First-principles data

We ran r2SCAN+rVV10 on C10H8As3O6Nb (C2) and found that its volume of the unit cell (56 atoms) is 747.6 Å³.

When CuAu-I-type platinum manganese is calculated with LDA, the cell volume V is 26.96 Å³, the number of atoms in the cell is 2 and the volume per atom is 13.48 Å³.

When scandium yttrium aluminum oxide (ScY2AlO6) (P-6m2) is calculated with r2SCAN+D3(BJ), the volume of the unit cell (Z = 1) is 125.5 Å³ and the volume per atom is 12.55 Å³.

When rock-salt yttrium antimonide (Fm-3m) is calculated with PBEsol, at 300 K with vibrations, on the crystal relaxed again in that, the unit cell volume is 231.1 Å³ and the number of formula units Z is 4.